DFT results

Q: What does HSE06 hybrid DFT give for LiReO4 [I-4]?
A: The computed lowest direct bandgap is 5.99 eV.

Task: estimate the HSE06 hybrid DFT result for orthorhombic MnAlSi [Fdd2, orthorhombic].
Answer: computed lowest direct bandgap 0.96 eV

Task: estimate the HSE06 hybrid DFT result for rhombohedral rubidium hexafluoroarsenate (RbAsF6) [R-3, rhombohedral].
Answer: computed lowest direct bandgap 8.25 eV

Q: What does HSE06 hybrid DFT give for monoclinic AcCuNb2O7 [P2/m, monoclinic]?
A: The computed lowest direct bandgap is 3.04 eV.

Task: estimate the HSE06 hybrid DFT result for orthorhombic RbCaBi [Pnma, orthorhombic].
Answer: computed lowest direct bandgap 1.32 eV

Task: estimate the HSE06 hybrid DFT result for rhombohedral PbZrO3 [R3m].
Answer: computed lowest direct bandgap 4.18 eV

Q: What does r2SCAN+rVV10 give for 2H-tungsten ditelluride (no spin)?
A: The computed lowest direct bandgap is 1.08 eV.

Q: What does DFT (PBE) give for monoclinic lead thiosilicate (Pb2SiS4) [P21, monoclinic]?
A: The computed lowest direct bandgap is 2.36 eV.

Q: What does HSE06 hybrid DFT give for monoclinic PtICl [Pc, monoclinic]?
A: The computed lowest direct bandgap is 2.21 eV.

Q: What does HSE06 hybrid DFT give for La3YO4F4 [P-43m]?
A: The computed lowest direct bandgap is 5.93 eV.

Task: estimate the HSE06 hybrid DFT result for orthorhombic SrReCdH7 [Imm2, orthorhombic].
Answer: computed lowest direct bandgap 3.06 eV

Task: estimate the HSE06 hybrid DFT result for Li7SbSi2O10 [C2/m].
Answer: computed lowest direct bandgap 5.79 eV

Q: What does HSE06 hybrid DFT give for tetragonal NaLi3S2 [P4/nmm, tetragonal]?
A: The computed lowest direct bandgap is 4.41 eV.

Q: What does r2SCAN+D4 give for triclinic Nb2OCl7 [P-1, triclinic]?
A: The computed lowest direct bandgap is 1.37 eV.

Q: What does HSE06 hybrid DFT give for triclinic Lu6PtCl10 [P-1, triclinic]?
A: The computed lowest direct bandgap is 1.59 eV.

Task: estimate the HSE06 hybrid DFT result for NiGe3P4 [I-42m].
Answer: computed lowest direct bandgap 0.57 eV

Task: estimate the HSE06 hybrid DFT result for cubic NaLiO [P213, cubic].
Answer: computed lowest direct bandgap 4.32 eV

Task: estimate the HSE06 hybrid DFT result for orthorhombic Ba2LuInSe5 [Cmc21, orthorhombic].
Answer: computed lowest direct bandgap 2.09 eV

Task: estimate the HSE06 hybrid DFT result for KBa2Ta3O10 [Amm2].
Answer: computed lowest direct bandgap 3.72 eV

Q: What does HSE06 hybrid DFT give for cubic perovskite CsYbF3 [Pm-3m, cubic]?
A: The computed lowest direct bandgap is 1.86 eV.

Task: estimate the r2SCAN meta-GGA result for brucite (magnesium hydroxide).
Answer: computed lowest direct bandgap 5.19 eV

Q: What does r2SCAN0 give for monoclinic lithium metasilicate (Li2SiO3) [C2/m, monoclinic]?
A: The computed lowest direct bandgap is 10.89 eV, the density is 3.40 g/cm^3 and the formation energy ΔEcp relative to the most competing phases is 65 meV per atom.
When Li2SiO3 (Cmc21) is measured, the density is 2.52 g/cm³.

Task: estimate the HSE06 hybrid DFT result for orthorhombic RbSn3As3 [Pnma, orthorhombic].
Answer: computed lowest direct bandgap 1.17 eV

Task: estimate the HSE06 hybrid DFT result for orthorhombic cadmium stannate (Cd2SnO4) [Pbam, orthorhombic].
Answer: computed lowest direct bandgap 2.12 eV, computed electronic band gap Eg with SOC included 2.08 eV, density 7.64 g/cm^3 and formation energy ΔEcp relative to the most competing phases 21 meV per atom